DFT results

Task: estimate the r²SCAN result for ordered FeAl1.5Ga0.5 (space group C2) (ε_biax = +1% in the (001) plane).
Answer: energy relative to the unstrained structure 2.587 meV atom⁻¹ and mean biaxial stress (tension positive) 3.218 GPa

Task: estimate the GFN1-xTB (tight binding) result for SnPb7Se8 (space group Fm-3m) (ε_biax = -0.5% in the (001) plane).
Answer: energy relative to the unstrained structure 1.179 meV atom⁻¹ and mean biaxial stress (tension positive) -1.503 GPa

Q: What does PET-OMat-S (machine-learned potential) give for Sc2CuC2 (space group C2/m) (-3% uniaxial strain along [001], other dimensions held) (remark: doubtful: it relaxed to a cell whose proportions differ from the given one's by over 8%)?
A: The energy relative to the unstrained structure is 5.421 meV atom⁻¹ and the uniaxial stress (+ tensile, − compressive) is -4.460 GPa.

Q: What does r²SCAN give for In3Ga4SbAs6 (space group Cm) (+1% biaxial strain in the (001) plane)?
A: The energy relative to the unstrained structure is 2.008 meV atom⁻¹ and the mean biaxial stress (tension positive) is 1.295 GPa.

Q: What does SevenNet-l3i5 (machine-learned potential) give for Rb2SeBr4 (space group I4/mmm) (ε_biax = -1% in the (110) plane)?
A: The energy relative to the unstrained structure is 0.350 meV atom⁻¹ and the mean biaxial stress (tension positive) is -0.139 GPa.

Task: estimate the PBEsol result for InScS2 (space group P63/mmc) (ε_biax = -3% in the (0001) plane).
Answer: energy relative to the unstrained structure 14.47 meV atom⁻¹ and mean biaxial stress (tension positive) -3.721 GPa

Q: What does EAM (force field) give for WMo3 (space group P2/m) (+1.5% uniaxial strain along [001])?
A: The energy relative to the unstrained structure is 3.787 meV atom⁻¹ and the uniaxial stress (+ tensile, − compressive) is 5.114 GPa.

Task: estimate the PBEsol result for ordered Sc0.75Ga0.25N (space group Cmmm) (ε_biax = -1.5% in the (010) plane).
Answer: energy relative to the unstrained structure 6.753 meV atom⁻¹ and mean biaxial stress (tension positive) -6.769 GPa